Simulation summary

crystal, space group, method, result
LiGaSe2, P3m1, PBEsol, unit cell volume (4 atoms) 91.62 Å³
MgScPtRh, #216, r²SCAN-L, unit cell volume 259.3 Å³; number of atoms in the cell 16
Y3GeN2, P63/mmc, LDA, unit cell volume 201.5 Å³; number of formula units Z 2; volume per atom 16.79 Å³
CaMg2Sb2, C2/m, AM05, unit cell volume 282.4 Å³; number of formula units Z 2
C13H15CdI2N5, P-1, r²SCAN+rVV10, unit cell volume 846.0 Å³; number of atoms in the cell 72; volume per atom 11.75 Å³
In6Ga6TeS2Se9, #157, PET-OMAD-S+D3(BJ) (machine-learned potential), unit cell volume (Z = 1) 605.2 Å³
K2ScF5, #123, r²SCANh, unit cell volume 148.5 Å³; number of formula units Z 1; volume per atom 18.57 Å³
HfIr2Zn, #123, r²SCAN, unit cell volume (Z = 1) 61.24 Å³
TaWRh4Ni2, #38, PET-OMat-S (machine-learned potential), unit cell volume (Z = 2) 221.1 Å³
OsPdBi, F-43m, r²SCAN-L, unit cell volume (Z = 4) 248.3 Å³; volume per atom 20.69 Å³
Zr4SiC2P, P-6m2, LDA, unit cell volume 121.9 Å³; number of atoms in the cell 8
MgCd2CuO4, #160, r²SCAN, "unit cell volume (hexagonal axes, Z = 3) 331.7 Å³"
Cd3In2O6, #160, PBE, unit cell volume (hexagonal axes) 521.4 Å³; number of atoms in the cell 33
Mg2ZnS3, I-4m2, PBEsol, unit cell volume (Z = 2) 256.6 Å³
TiNbCN, #160, PBEsol, unit cell volume (hexagonal axes) 122.5 Å³; number of atoms in the cell 12; volume per atom 10.21 Å³
HgBe3S3Se, #160, r²SCAN, "unit cell volume (hexagonal axes, Z = 3) 422.7 Å³"